According to MACE-MPA-0 (machine-learned potential), NdFeSi (P4/nmm) has a cell volume V of 116.3 Å³, a number of formula units Z of 2 and a volume per atom of 19.38 Å³.
According to r2SCAN, TiAg (P-3m1) has a cell volume V of 69.29 Å³, a number of formula units Z of 2 and a volume per atom of 17.32 Å³.
According to PBEsol, K2Au (P6/mmm) has a cell volume V (3 atoms) of 96.02 Å³.
According to r²SCAN+rVV10, GaGeAsSe (R3m) has a cell volume V (hexagonal axes, 12 atoms) of 292.8 Å³.